Ba2ZnAmO6 (Fm-3m) was studied in DFT-r2SCAN, where its E_above_hull equals 0.0 meV per atom, its atomization energy per atom equals 5.01 eV atom⁻¹, its crystal density equals 7.77 g/cm3 and its SOC-corrected formation energy equals -2.604 eV atom⁻¹.
β-zinc pyrophosphate was studied in DFT-r2SCAN, where its E_above_hull equals 10 meV per atom, its atomization energy per atom equals 4.87 eV atom⁻¹ and its crystal density equals 4.28 g/cm3. In experiments on Zn2P2O7 (α, C2/c), the density is 4.13 g/cm³ (single crystal, X-ray density, X-ray diffraction).
Within DFT-r2SCAN, RbBi(SO4)2 (R-3) is found to have an E_above_hull of 0.0 meV per atom, an atomization energy per atom of 4.29 eV atom⁻¹, a crystal density of 4.35 g/cm3 and a SOC-corrected formation energy of -1.608 eV atom⁻¹.
Within r²SCAN+rVV10, C12H8N2O4S3 (P-1) is found to have an E_above_hull of 446 meV per atom, an atomization energy per atom of 4.91 eV atom⁻¹ and a crystal density of 1.75 g/cm3.
Na2EuIO6 (P21/c) was studied in DFT-r2SCAN, where its E_above_hull equals 0.0 meV per atom, its atomization energy per atom equals 3.91 eV atom⁻¹, its crystal density equals 5.40 g/cm3 and its SOC-corrected formation energy equals -1.642 eV atom⁻¹.
Within r²SCAN+rVV10, RbGdMgSe3 (Cmcm) is found to have an E_above_hull of 40 meV per atom, an atomization energy per atom of 4.30 eV atom⁻¹ and a crystal density of 4.69 g/cm3.
FrTaSiS5 (P-1) was studied in r²SCAN+rVV10, where its E_above_hull equals 0.0 meV per atom, its crystal density equals 4.71 g/cm3 and its SOC-corrected formation energy equals -1.149 eV atom⁻¹.
Rb3Ac3ZrO8 (R-3m) was studied in DFT-r2SCAN, where its E_above_hull equals 64 meV per atom, its atomization energy per atom equals 5.68 eV atom⁻¹, its crystal density equals 6.07 g/cm3 and its SOC-corrected formation energy equals -2.934 eV atom⁻¹.
Within r²SCAN+rVV10, C15H13MnNO5 (P-1) is found to have an E_above_hull of 205 meV per atom, an atomization energy per atom of 5.16 eV atom⁻¹ and a crystal density of 1.65 g/cm3.
Na3(CO3)F (R-3c) was studied in DFT-r2SCAN, where its E_above_hull equals 7 meV per atom, its atomization energy per atom equals 4.67 eV atom⁻¹ and its crystal density equals 2.75 g/cm3.
Within r²SCAN+rVV10, Rb4H2S (I41/amd) is found to have an E_above_hull of 34 meV per atom, an atomization energy per atom of 2.23 eV atom⁻¹ and a crystal density of 2.79 g/cm3.
CsNa(ClO4)2 (R-3m) was studied in DFT-r2SCAN, where its E_above_hull equals 35 meV per atom, its atomization energy per atom equals 2.97 eV atom⁻¹ and its crystal density equals 3.17 g/cm3.
Within r²SCAN+rVV10, CsUSe3 (Pm-3m) is found to have an E_above_hull of 0.0 meV per atom, an atomization energy per atom of 4.46 eV atom⁻¹, a crystal density of 6.22 g/cm3 and a SOC-corrected formation energy of -1.494 eV atom⁻¹.
Within r²SCAN+rVV10, K3Na3CaI8 (R-3m) is found to have an E_above_hull of 13 meV per atom, an atomization energy per atom of 2.96 eV atom⁻¹, a crystal density of 3.48 g/cm3 and a SOC-corrected formation energy of -1.611 eV atom⁻¹.
Within r²SCAN+rVV10, FrPbBi (Imm2) is found to have an E_above_hull of 0.0 meV per atom, a crystal density of 8.13 g/cm3 and a SOC-corrected formation energy of -0.403 eV atom⁻¹.
Tl3SnBr6 (R-3) was studied in r²SCAN+rVV10, where its E_above_hull equals 64 meV per atom, its atomization energy per atom equals 2.79 eV atom⁻¹, its crystal density equals 5.68 g/cm3 and its SOC-corrected formation energy equals -0.798 eV atom⁻¹.